{"formula": "MoSr2Li2N4", "sg": "P-1", "xc": "GGA-PBEsol", "cell volume per atom [Å^3/atom]": 17.6}
{"formula": "Nb2LaRb2O7Cl", "sg": "P4/mmm", "xc": "r2SCAN+rVV10", "shear elastic modulus [GPa]": 34, "tensile modulus [GPa]": 87}
{"formula": "NiLuC2", "sg": "Amm2", "xc": "r²SCAN", "computed energy gap [eV]": 0.00}
{"formula": "Rb4I3Br", "sg": "Pm-3m", "xc": "GGA-PBEsol", "K0 [GPa]": 12}
{"formula": "cubic ZnSe", "xc": "PBE0@PBE", "computed energy gap [eV]": 3.07, "expt.": "band gap 2.7 eV (p-type)"}
{"formula": "Ca2Pb", "sg": "Fm-3m", "xc": "PET-OMAD-S (machine-learned potential)", "K0 [GPa]": 27}
{"formula": "Si, doped with 10^20.62 cm⁻³ Ga, grown at 900 °C", "xc": "VASP (PBEsol with hybrid band edges)", "log₁₀ of the hole density in cm⁻³": 20.51, "acceptor depth [eV]": 0.0431, "thermodynamic supersaturation [eV]": 0.537}
{"formula": "WTiK2N4", "sg": "I-4", "case": "temperature: 300, bands: hse06, carriers: holes, doping: 19", "xc": "AMSET (r2SCAN's bands fitted to HSE06's, with spin-orbit coupling)", "S (AMSET, p = 10¹⁹ cm⁻³, T = 300 K) [uV/K]": 314}